{"formula": "cubic Sc₂O₃", "case": "substitutional Mg impurity at the Sc site (MgSc), on the 24d position, fractional coordinates 0.29, 0, 0.25", "xc": "r2SCAN with HSE06 band edges", "transition level ε(0/-) measured from the VBM [eV]": 1.06, "transition level ε(0/-) measured down from the CBM [eV]": 4.63}